Computed values

Fr₂Tl₂IBr₃ in Pm | DFT-HSE06 | excess enthalpy over a mechanical mixture of R3̄m FrTlBr₂ and R3̄m FrTlI₂ 4.771 meV per atom